formula, space group, method, remark, result
Hf3Pd4Bi4, I-42m, r²SCAN, -, total magnetic moment 0.00 μB per formula unit
CrVTe4, P2/m, LDA, -, M_tot 3.43 μB per formula unit
LiSc2Ti2N5, C2, HSE06, -, net moment 0.00 μB/formula unit
gamma-trititanium pentaoxide, C2/c, r²SCAN, -, net moment 2.0 μB/formula unit
Gd2Ni3Ga2, Pmma, PBE+U, another spin order may be lower, net magnetic moment 14.57 μB/formula unit
MoNBr, C2/m, r²SCAN, -, total spin moment per formula unit 0.00 μB
Li3Ca2Ni3N3, P2/m, r²SCAN, the magnetic order is undecided, total magnetic moment per formula unit 0.00 μB
cascandite (CaScSi3O8(OH)), -, r²SCAN, -, total spin moment 0.00 μB per formula unit
HfW2O8 (hafnium tungstate), C2/c, r²SCAN, -, magnetic moment 0.00 μB/formula unit
LuSeF, Cmcm, r²SCAN+rVV10, -, magnetic moment per formula unit 0.00 μB
MnNi3, R-3m, PBEsol+SOC, -, total magnetic moment per formula unit 4.78 μB
MnNbBr6, P-31m, rev-vdW-DF2, -, magnetic moment 4.0 μB/formula unit
KNaV2O6, C2/c, PBE, -, total spin moment per formula unit 0.00 μB
Mn2O3 (dimanganese trioxide), R-3, PBEsol+SOC, -, magnetic moment 0.00 μB per formula unit
TlAgCdTe3, Cm, r²SCAN+rVV10, -, net magnetic moment 0.00 μB/formula unit
WNbCo6, P-6m2, PBE, another spin order may be lower, net moment 1.74 μB/formula unit
AlB2-type scandium diboride, -, PBE, -, net magnetic moment 0.00 μB per formula unit
FeGeP, Pmn21, r²SCAN, -, total magnetic moment 0.00 μB/formula unit
Be2Zn3Al5As5Te5, P2221, r²SCAN, -, total spin moment 0.00 μB per formula unit
tetragonal copper nitroprusside (FeCuC5N6O), -, r²SCAN, other calculations of this phase find no net moment, magnetic moment per formula unit 1.00 μB
KPb, I41/acd, r²SCAN, -, total magnetic moment 0.00 μB/formula unit
Sr3BiVO8, R3m, r²SCAN, -, magnetic moment 0.00 μB/formula unit
TiSnO4, I41/amd, r²SCAN, -, total spin moment per formula unit 0.00 μB
CoPtNi2, C2/m, r²SCAN, another spin order may be lower, magnetic moment per formula unit 3.85 μB
V3SiO6, I41/amd, r²SCAN+U, -, total magnetic moment 0.00 μB/formula unit
antifluorite diberyllium carbide, -, r²SCAN, -, total magnetic moment 0.00 μB/formula unit
CoPt3Cu3, R3m, r²SCAN, another spin order may be lower, total spin moment per formula unit 1.95 μB
MnCoSi, P63/mmc, PBEsol, other calculations of this phase find no net moment, total magnetic moment 2.45 μB per formula unit
AgYS2, I41md, r²SCAN, -, total magnetic moment per formula unit 0.00 μB
Zn2HfSe4, Cccm, r²SCAN+rVV10, -, magnetic moment 0.00 μB/formula unit
GdGa2, P6/mmm, r²SCAN-L, other calculations of this phase find no net moment, total spin moment per formula unit 7.14 μB
Ca3Ni4B4N3, I4/mmm, r²SCAN, -, total spin moment per formula unit 0.00 μB